DFT results

We ran vdW-DF-C09 on La2FePdGe4 (space group #38) (no spin) (remark: doubtful: it includes the strain energy of another functional's geometry) and found that its total energy with respect to the ferromagnetically initialised solution is -63.99 meV per Fe atom.